First-principles data

At the HSE06 level, Lu2 Np1 O8 Pa1 (I-4m2) (remark: the magnetic order is undecided) shows a total magnetic moment per formula unit of 2.00 μB.
According to r²SCAN, Sc6 Se8 Ti1 (Fm-3m) has a magnetic moment of 0.00 μB/formula unit.
At the r2SCAN+U level, Mg1 O4 V2 (I-4) shows a magnetic moment per formula unit of 4.00 μB.
According to r²SCAN, AlO(OH) (Cmc21) has a magnetic moment of 0.00 μB/formula unit.
At the r2SCAN+U level, Mg2 Mn3 O8 (P63mc) shows a net moment per formula unit of 9.00 μB.
At the r²SCAN level, Au1 Ba1 In1 (Pnma) shows a net magnetic moment of 0.00 μB per formula unit.
At the r2SCAN+U level, Al1 B1 Ni1 O4 (Pnma) shows a magnetic moment of 0.00 μB/formula unit.
At the r²SCAN level, Al2 C2 Yb1 (P-3m1) (remark: the magnetic order is undecided) shows a magnetic moment per formula unit of 0.16 μB.
According to HISS, Br1 Co1 F1 (P21/m) (remark: another spin order may be lower) has a magnetic moment per formula unit of 3.0 μB.
According to BEEF-vdW, Hf2 Se8 V1 Zr1 (C2/m) (remark: another spin order may be lower) has a magnetic moment per formula unit of 1.14 μB.
According to r²SCAN, Al8 Mg1 Sc4 (R3m) has a magnetic moment per formula unit of 2.31 μB.
According to LDA, Al3 Fe2 (P-3m1) has a total spin moment per formula unit of 0.00 μB.
At the r2SCAN+U level, Co3 Cu13 Mg6 O26 Rh1 Sb3 (R3) shows a magnetic moment of 0.00 μB/formula unit.
According to r²SCAN, Ge1 Ir1 O4 (Pmma) has a net magnetic moment of 0.00 μB/formula unit.
At the r2SCAN+rVV10 level, Be2 Ge1 P4 Si1 (I-4) shows a net magnetic moment of 0.00 μB/formula unit.
At the PBE level, cubic perovskite SrRuO3 shows a net magnetic moment of 2.10 μB/formula unit.
According to rev-vdW-DF2, VTiPtSe6 (P3m1) (remark: another spin order may be lower) has a total magnetic moment per formula unit of 1.12 μB.
At the r²SCAN level, Cd1 H2 O2 (Cm) shows a total magnetic moment of 0.00 μB per formula unit.
At the r2SCAN+U level, Ni2Zr7O16 (I41/amd) shows a magnetic moment of 0.00 μB per formula unit.
At the r²SCAN level, Ga4 Ni3 Rh1 (P4/mmm) shows a magnetic moment of 0.00 μB per formula unit.
According to r²SCAN, Fe5Co2 (R-3m) has a net moment of 17.28 μB per formula unit.
According to HSE06, Fe4 Mg1 O7 (C2/c) has a net moment of 0.00 μB per formula unit.
According to revPBE, Fe1 Pd1 Sc1 (Imma) (remark: another spin order may be lower) has a total magnetic moment of 2.15 μB/formula unit.
At the r²SCAN level, Fe4 Ga1 (I4/m) shows a magnetic moment of 10.39 μB/formula unit.